{"formula": "SrZr(BO3)2", "sg": "R-3", "case": "holes", "xc": "r²SCAN + spin-orbit coupling", "maximum power factor divided by relaxation time at room temperature [×10¹⁰ W/(m K² s)]": 19, "maximum power factor divided by relaxation time at 600 K [×10¹⁰ W/(m K² s)]": 25, "maximum power factor divided by relaxation time at 900 K [×10¹⁰ W/(m K² s)]": 24}
{"formula": "Mg8SeSTe6", "sg": "No. 6", "case": "[010] axis strained uniaxially by -2%", "xc": "DFT-r2SCAN", "average volume per atom [Å³/atom]": 31}
{"formula": "Os3GaAlSi3", "sg": "No. 2", "xc": "DFT-HSE06", "computed band gap Eg [eV]": 1.2}
{"formula": "Sr6Y2Al4O15", "sg": "C2", "case": "Sr on Y's site", "xc": "r²SCAN with HSE06 band edges", "remark": "further charges may be stable", "ε(0/-) − Ev [eV]": 1.32, "Ec − ε(0/-) [eV]": 4.40}
{"formula": "kagome-staircase Mn3V2O8", "xc": "r²SCAN+U", "upper limit of the phonon spectrum [cm-1]": 894, "highest Γ-point LO phonon wavenumber [cm-1]": 894, "phonon band centre [cm-1]": 364, "Debye temperature from the first moment of the phonon density of states [K]": 699, "widest phononic band gap [cm-1]": 188, "zero-point energy correction [meV atom⁻¹]": 67.8}
{"formula": "WMnMoAl", "sg": "No. 216", "xc": "DFT-r2SCAN", "lowest zone-centre optic mode frequency (negative when imaginary) [cm-1]": 174.5}
{"formula": "Hf10Ga6C", "sg": "P-31m", "xc": "DFT-r2SCAN", "remark": "metallic, and in good metals electrons carry most of the heat", "Pugh ratio (K/G)": 1.62, "longitudinal sound velocity [km/s]": 4.56, "shear-wave speed cs [km/s]": 2.66, "mean acoustic wave velocity [km/s]": 2.95, "Debye temperature TD [K]": 332, "minimum lattice thermal conductivity [W/(m K)]": 0.79}
{"formula": "CsVO(SO4)2", "sg": "P21/c", "xc": "DFT-r2SCAN", "G [GPa]": 13.5, "elastic modulus [GPa]": 34.3, "Poisson ratio (ν)": 0.27, "mass per unit volume [g/cm^3]": 3.18, "B [GPa]": 23.8, "universal anisotropy factor AU": 1.0}
{"formula": "Ag2CdSiTe2Se2", "sg": "No. 5", "xc": "r²SCAN + spin-orbit coupling", "remark": "The undoped crystal's own electrons and holes change the coefficient by 10 μV/K or more up to 10¹⁹ per cm³ at 900 K, and the second set's often at heavier doping and lower temperature too. Those values hang on the gap, and on giving electrons and holes the same relaxation time. r2SCAN usually makes a gap too narrow. HSE06 gives these bands a gap of 1.18 eV", "intrinsic Seebeck coefficient along the direction of highest electrical conductivity at 600 K [μV/K]": -417, "intrinsic Seebeck coefficient along the direction of highest electrical conductivity at 900 K [μV/K]": -276, "S (undoped, second-best conducting axis, 600 K) [μV/K]": -440, "S (undoped, second-best conducting axis, 900 K) [μV/K]": -295, "intrinsic S at T = 600 K along the principal axis with the smallest σ [μV/K]": -492, "intrinsic S at T = 900 K along the principal axis with the smallest σ [μV/K]": -335}
{"formula": "NbO2", "sg": "No. 2", "xc": "DFT-r2SCAN", "root-mean-square displacement of Nb along one axis at 0 K [Å]": 0.033, "root-mean-square displacement of O along one axis at 0 K [Å]": 0.055}
{"formula": "ZnGa2O4(001)/Al(111) interface", "xc": "r²SCAN+rVV10 with HSE06 band edges", "electron barrier height [eV]": 0.46}
{"formula": "Rb3Ce3PaTe8", "sg": "No. 166", "xc": "r²SCAN+rVV10 shifted to the HSE06 gap", "long-wavelength limit of the optical refractive index n∞": 2.27, "high-frequency relative permittivity": 5.15, "refractive index at 589 nm": 2.45, "birefringence Δn at long wavelengths": 0.170, "refractive-index anisotropy at 589 nm": 0.266, "optical absorption edge at 1 μm⁻¹ (direct transitions only) [eV]": 2.18}
{"formula": "Nb3C2", "sg": "No. 12", "xc": "PET-MAD-S 1.6 (machine-learned potential)", "lowest zone-centre optic mode frequency (negative when imaginary) [cm-1]": 153.4}
{"formula": "orthorhombic perovskite SrZrO3", "sg": "No. 62", "case": "zirconium antisite on the strontium site", "xc": "r²SCAN with HSE06 band edges", "remark": "further charges may be stable", "ZPL energy for hole capture by the +1 charge state [eV]": 4.74, "mean phonon energy ħω for hole capture at q = +1 [meV]": 56, "Huang–Rhys factor S (lower bound, hole capture, q = +1)": 19.2, "classical hole capture barrier from the configuration coordinate diagram (initial charge +1) [eV]": 3.10, "free-to-bound emission peak (radiative hole capture, initial q = +1) [eV]": 3.66}
{"formula": "Sr4CaAu2O8", "sg": "No. 139", "xc": "DFT-r2SCAN", "second-order elastic constant C11 [GPa]": 148, "second-order elastic constant C12 [GPa]": 142, "second-order elastic constant C13 [GPa]": 35.7, "second-order elastic constant C33 [GPa]": 206, "second-order elastic constant C44 [GPa]": 28.4, "second-order elastic constant C66 [GPa]": 88.8}
{"formula": "Y4ZrRh5", "sg": "No. 123", "xc": "r²SCAN with the coupling to phonons", "Sommerfeld coefficient γ (r2SCAN, SOC-corrected where applicable) [mJ/(mol K²)]": 14.85}
{"formula": "La2Cl5At", "sg": "No. 6", "case": "neutral vacant chlorine site (site 1 of 5), simulation box of 32 atoms", "xc": "DFT-PBEsol", "net magnetic moment of the simulation cell (spin only) [Bohr magnetons]": 1, "largest local magnetic moment (spin contribution) [Bohr magnetons]": 0.139}
{"formula": "A-La2O3", "xc": "DFT-r2SCAN", "Pugh ratio (K/G)": 2.85, "longitudinal sound velocity [km/s]": 5.22, "shear-wave speed cs [km/s]": 2.55, "mean acoustic wave velocity [km/s]": 2.87, "Debye temperature TD [K]": 336, "minimum lattice thermal conductivity [W/(m K)]": 0.89, "experiment": "Debye temperature 433 K"}
{"formula": "FeSbO2Cl", "sg": "No. 1", "xc": "DFT-HSE06", "highest Fe on-site moment magnitude within atom-centered spheres [Bohr magnetons]": 3.45}
{"formula": "SrZnSb", "sg": "No. 12", "xc": "r²SCAN+rVV10 and r²SCAN", "dimensionless Fröhlich coupling strength for electrons": 0.523, "electron-polaron binding energy Eb [meV]": 9.6, "electron polaron mass [mₑ]": 0.43, "Frohlich coupling strength for holes": 0.488, "polaron binding energy Ep (holes) [meV]": 9.1, "hole-polaron mass m_pol [mₑ]": 0.40}
{"formula": "NiBSe3", "sg": "No. 12", "case": "absolute temperature 300 K", "xc": "r²SCAN+rVV10", "wavenumber below which vibrational modes carry 50% of the heat current [cm-1]": 55, "wavenumber below which vibrational modes carry 90% of the heat current [cm-1]": 116}
{"formula": "ScVO4", "sg": "No. 63", "case": "interstitial hydrogen", "xc": "DFT-HSE06", "ε(+/0) − Ev [eV]": 3.08, "Ec − ε(+/0) [eV]": 1.54}
{"formula": "Cs3PtO4", "sg": "No. 139", "xc": "r²SCAN shifted to the HSE06 gap", "long-wavelength limit of the optical refractive index n∞": 2.11, "high-frequency relative permittivity": 4.45, "refractive index at 589 nm": 2.53, "birefringence Δn at long wavelengths": 0.512, "refractive-index anisotropy at 589 nm": 0.745, "optical absorption edge at 1 μm⁻¹ (direct transitions only) [eV]": 2.11}
{"formula": "Na2MnTiS4", "sg": "No. 10", "xc": "DFT-r2SCAN", "remark": "may be too low, without LO-TO splitting", "upper limit of the phonon spectrum [cm-1]": 359}
{"formula": "Co3Ga2Ge2", "sg": "No. 71", "xc": "DFT-r2SCAN", "remark": "metallic, and in good metals electrons carry most of the heat", "Pugh ratio (K/G)": 2.02, "longitudinal sound velocity [km/s]": 5.48, "shear-wave speed cs [km/s]": 2.99, "mean acoustic wave velocity [km/s]": 3.34, "Debye temperature TD [K]": 423, "minimum lattice thermal conductivity [W/(m K)]": 1.2}
{"formula": "TaVB", "sg": "Pnma", "xc": "DFT-r2SCAN", "ΔEf [eV atom⁻¹]": -0.7}
{"formula": "BaGaPO", "sg": "No. 156", "xc": "r²SCAN + spin-orbit coupling", "r²SCAN bandgap including SOC [eV]": 1.96}
{"formula": "Ba2InPbP", "case": "(010) thin film, ~10 Å thick, indexed on the ordered crystal's axes, outermost In replaced by Ga", "xc": "HSEsol", "computed minimum direct energy gap [eV]": 0.295}
{"formula": "Cu2SiS3", "sg": "No. 36", "case": "self-trapped electron polaron", "xc": "DFT-r2SCAN", "energy gain upon self-trapping [eV]": 0.08, "energy level below the conduction band minimum [eV]": 0.58, "lattice distortion energy [eV]": 0.50, "hopping barrier [eV]": 0.08}
{"formula": "AuCu on ZnO(10-10)", "xc": "DFT-r2SCAN", "interface energy [J m⁻²]": 1.17}
{"formula": "V3OF5", "sg": "No. 12", "xc": "r²SCAN+U", "conduction-band density-of-states effective mass [mₑ]": 6.5, "effective density of states at the conduction band edge at room temperature [per cm³]": 4.2e+20, "E(next same-spin CB) − E(lowest CB) [eV]": 0.94, "hole density-of-states effective mass [mₑ]": 24, "Nv at room temperature [per cm³]": 3e+21, "energy separation to the next valence band of the same spin [eV]": 0.09}
{"formula": "Ta2AlC MAX phase", "sg": "P63/mmc", "xc": "DFT-r2SCAN", "average volume per atom [Å³/atom]": 14}